| formula | symmetry | method | remark | net magnetic moment [μB/formula unit] |
|---|---|---|---|---|
| Cs2MnBr4Cl2 | I4/mmm | r2SCAN+U+rVV10 | - | 0.00 |
| rutile molybdenum dioxide | - | LAK | - | 2.00 |
| HfCo4Ge3 | I4/mmm | DFT-r2SCAN | doubtful: it relaxed to a cell whose proportions differ from the given one's by over 8%; another spin order may be lower | 3.86 |
| Ta4As3 | I-43d | DFT-r2SCAN | - | 0.00 |
| PtTe4 | C2/m | r2SCAN+D4 | - | 0.00 |
| TaRhSn | F-43m | DFT-r2SCAN | - | 0.00 |
| Nb2Te | C2/m | DFT-r2SCAN | - | 0.00 |
| KAl(CO3)2 | R-3m | r2SCAN+rVV10 | - | 0.00 |
| PbSn7 | P-43m | DFT-r2SCAN | - | 0.00 |
| K5TlP2S | Imm2 | r2SCAN+rVV10 | - | 0.00 |
| Ag3AlP2 | P2 | r2SCAN+rVV10 | - | 0.00 |
| Ag2ICl | P3m1 | r2SCAN+rVV10 | - | 0.00 |